Simulation summary

[DFT (r2SCAN)] Sc3Ag4Al4 (Immm) (remark: metallic, and in good metals electrons carry most of the heat): K/G = 1.71, speed of sound (longitudinal) = 5.47 km s⁻¹, shear-wave speed cs = 3.14 km s⁻¹, mean sound speed = 3.49 km s⁻¹, characteristic Debye temperature Θ = 393 K, minimal lattice thermal conductivity (k_min) = 0.94 W/m-K
[DFT (r2SCAN)] LiHo3Ge2O8F2 (C2/c, no. 15): K/G = 1.64, speed of sound (longitudinal) = 5.34 km s⁻¹, shear-wave speed cs = 3.10 km s⁻¹, mean sound speed = 3.44 km s⁻¹, characteristic Debye temperature Θ = 446 K, minimal lattice thermal conductivity (k_min) = 1.2 W/m-K
[DFT (r2SCAN)] YSc (Pmma, no. 51) (remark: metallic, and in good metals electrons carry most of the heat): K/G = 1.58, speed of sound (longitudinal) = 4.79 km s⁻¹, shear-wave speed cs = 2.81 km s⁻¹, mean sound speed = 3.11 km s⁻¹, characteristic Debye temperature Θ = 301 K, minimal lattice thermal conductivity (k_min) = 0.61 W/m-K
[DFT (r2SCAN)] Zr4Fe3Al16 (P4/mmm, no. 123) (remark: metallic, and in good metals electrons carry most of the heat): K/G = 1.45, speed of sound (longitudinal) = 6.98 km s⁻¹, shear-wave speed cs = 4.19 km s⁻¹, mean sound speed = 4.63 km s⁻¹, characteristic Debye temperature Θ = 545 K, minimal lattice thermal conductivity (k_min) = 1.3 W/m-K
[DFT (r2SCAN)] Ir3Te4Se2 (C2/m, no. 12) (remark: metallic, and in good metals electrons carry most of the heat): K/G = 1.80, speed of sound (longitudinal) = 4.19 km s⁻¹, shear-wave speed cs = 2.37 km s⁻¹, mean sound speed = 2.63 km s⁻¹, characteristic Debye temperature Θ = 277 K, minimal lattice thermal conductivity (k_min) = 0.62 W/m-K
[DFT (r2SCAN)] Sr2Cu2O5 (Ima2, no. 46) (remark: metallic, and in good metals electrons carry most of the heat): K/G = 2.89, speed of sound (longitudinal) = 5.36 km s⁻¹, shear-wave speed cs = 2.61 km s⁻¹, mean sound speed = 2.93 km s⁻¹, characteristic Debye temperature Θ = 371 K, minimal lattice thermal conductivity (k_min) = 1.1 W/m-K
[DFT (r2SCAN)] HfZrZn (I4mm, no. 107) (remark: metallic, and in good metals electrons carry most of the heat): K/G = 1.94, speed of sound (longitudinal) = 4.51 km s⁻¹, shear-wave speed cs = 2.49 km s⁻¹, mean sound speed = 2.77 km s⁻¹, characteristic Debye temperature Θ = 304 K, minimal lattice thermal conductivity (k_min) = 0.72 W/m-K
[DFT (r2SCAN)] Sc2Ir5B4 (Fmmm, no. 69) (remark: metallic, and in good metals electrons carry most of the heat): K/G = 2.02, speed of sound (longitudinal) = 5.58 km s⁻¹, shear-wave speed cs = 3.05 km s⁻¹, mean sound speed = 3.40 km s⁻¹, characteristic Debye temperature Θ = 429 K, minimal lattice thermal conductivity (k_min) = 1.2 W/m-K
[DFT (r2SCAN)] Y2RhIr (P4/mmm, no. 123) (remark: metallic, and in good metals electrons carry most of the heat): K/G = 3.61, speed of sound (longitudinal) = 4.21 km s⁻¹, shear-wave speed cs = 1.89 km s⁻¹, mean sound speed = 2.14 km s⁻¹, characteristic Debye temperature Θ = 235 K, minimal lattice thermal conductivity (k_min) = 0.61 W/m-K
[DFT (r2SCAN)] PbCu2O2 (C2/c): K/G = 2.99, speed of sound (longitudinal) = 3.23 km s⁻¹, shear-wave speed cs = 1.55 km s⁻¹, mean sound speed = 1.75 km s⁻¹, characteristic Debye temperature Θ = 211 K, minimal lattice thermal conductivity (k_min) = 0.58 W/m-K
[DFT (r2SCAN)] Ca5Zn2 (C2/c, no. 15) (remark: metallic, and in good metals electrons carry most of the heat): K/G = 2.48, speed of sound (longitudinal) = 3.99 km s⁻¹, shear-wave speed cs = 2.04 km s⁻¹, mean sound speed = 2.29 km s⁻¹, characteristic Debye temperature Θ = 212 K, minimal lattice thermal conductivity (k_min) = 0.43 W/m-K
[DFT (r2SCAN)] Hf4Fe3Cu (P4/mmm, no. 123) (remark: metallic, and in good metals electrons carry most of the heat): K/G = 2.14, speed of sound (longitudinal) = 4.34 km s⁻¹, shear-wave speed cs = 2.33 km s⁻¹, mean sound speed = 2.60 km s⁻¹, characteristic Debye temperature Θ = 308 K, minimal lattice thermal conductivity (k_min) = 0.79 W/m-K
[r²SCAN+U] potassium manganese chloride (P4/mbm, no. 127): K/G = 1.99, speed of sound (longitudinal) = 4.66 km s⁻¹, shear-wave speed cs = 2.55 km s⁻¹, mean sound speed = 2.85 km s⁻¹, characteristic Debye temperature Θ = 290 K, minimal lattice thermal conductivity (k_min) = 0.63 W/m-K
[r²SCAN+U] Nb2MoO6 (C2/m, no. 12): K/G = 2.21, speed of sound (longitudinal) = 7.35 km s⁻¹, shear-wave speed cs = 3.91 km s⁻¹, mean sound speed = 4.36 km s⁻¹, characteristic Debye temperature Θ = 586 K, minimal lattice thermal conductivity (k_min) = 1.7 W/m-K
[DFT (r2SCAN)] Au5Zn2Al2 (C2/m, no. 12) (remark: metallic, and in good metals electrons carry most of the heat): K/G = 6.63, speed of sound (longitudinal) = 3.34 km s⁻¹, shear-wave speed cs = 1.18 km s⁻¹, mean sound speed = 1.35 km s⁻¹, characteristic Debye temperature Θ = 157 K, minimal lattice thermal conductivity (k_min) = 0.49 W/m-K
[r²SCAN+rVV10] Rb2NaScSb2 (Ibam): K/G = 2.02, speed of sound (longitudinal) = 3.12 km s⁻¹, shear-wave speed cs = 1.70 km s⁻¹, mean sound speed = 1.90 km s⁻¹, characteristic Debye temperature Θ = 171 K, minimal lattice thermal conductivity (k_min) = 0.33 W/m-K